According to DFT-PBE, monoclinic RuPdTi$_2$Ge$_4$ in Pm, no. 6 has a conventional cell volume of 133.4 Å³ and a number of atoms in the cell of 8. According to PET-MAD-S 1.6 (machine-learned potential), monoclinic SrPdZnGa in Cm, no. 8 has a cell volume V of 181.9 Å³ and a number of atoms in the cell of 8. According to DFT-PBEsol, tetragonal MnZn$_3$Se$_4$ in P-42m, no. 111 has a unit cell volume of 181.7 Å³ and a number of atoms in the cell of 8. At the DFT-r2SCAN level, hexagonal Nb$_2$CoAl$_3$ in P6$_3$/mmc, no. 194 shows a cell volume of 176.3 Å³ and a number of atoms in the cell of 12. At the PET-OMat-S (machine-learned potential) level, orthorhombic BeHgS$_2$ in Pmc2$_1$, no. 26 shows a unit cell volume of 158.4 Å³ and a number of atoms in the cell of 8. At the DFT-r2SCAN level, tetragonal Mo$_3$Si$_4$ in I4/mmm, no. 139 shows a volume of the unit cell (14 atoms) of 191.5 Å³. At the DFT-PBEsol level, monoclinic HgV$_2$O$_6$ in C2/m, no. 12 shows a volume of the conventional unit cell (18 atoms) of 253.1 Å³. According to DFT-PBE, KCu4Se3 in P4/mmm has a unit cell volume of 161.7 Å³ and a number of atoms in the cell of 8. According to r²SCAN+U, hexagonal Cu$_4$Fe$_7$In$_{12}$TiO$_{33}$ in P-6, no. 174 has a cell volume of 697.7 Å³ and a number of atoms in the cell of 57. At the SevenNet-l3i5 (machine-learned potential) level, tetragonal TiV$_4$Pt$_5$ in P4/mmm, no. 123 shows a unit cell volume (Z = 1) of 145.4 Å³. According to DFT (LDA), SbScO3 in R3m has a unit-cell volume (hexagonal axes) of 210.4 Å³ and a number of atoms in the cell of 15. At the r²SCAN+rVV10 level, trigonal Sn$_2$WMoS$_8$ in P3m1, no. 156 shows a unit cell volume of 243.1 Å³ and a number of atoms in the cell of 12. According to DFT-r2SCAN, β-cristobalite SiO$_2$ in I-42d, no. 122 has a volume of the conventional unit cell of 180.4 Å³ and a number of atoms in the cell of 12. According to rev-vdW-DF2, trigonal Ce$_2$GeCl$_2$ in P-3m1, no. 164 has a volume of the conventional unit cell of 139.3 Å³ and a number of atoms in the cell of 5. According to DFT (LDA), monoclinic Sb$_2$P$_2$Se$_3$Te$_3$ in Pm, no. 6 has a unit cell volume of 533.6 Å³ and a number of atoms in the cell of 20. According to PBE+U, rhombohedral Rb$_2$MnI$_6$O$_{18}$ in R-3, no. 148 has a volume of the unit cell (hexagonal axes, 81 atoms) of 1366 Å³ and a volume per atom of 16.86 Å³.